Computed values

Within r2SCAN+rVV10, C<sub>16</sub>H<sub>17</sub>IN<sub>2</sub>O<sub>3</sub> (P-1) is found to have an electron density of states mass of 5.1 m_e, an effective density of conduction states at 300 K of 2.9e+20 per cm³, a distance to the next conduction band of 0.00 eV, a hole mass of 16 m_e, a hole density of states mass of 12 m_e and an effective density of valence states at 300 K of 1.1e+21 per cm³. Na2SrMg(PO4)2 (P21/c) was studied in r2SCAN meta-GGA, where its electron density of states mass equals 0.47 m_e, its effective density of conduction states at 300 K equals 8.2e+18 per cm³, its distance to the next conduction band equals 0.84 eV, its hole mass equals 11 m_e, its hole density of states mass equals 7.6 m_e and its effective density of valence states at 300 K equals 5.3e+20 per cm³.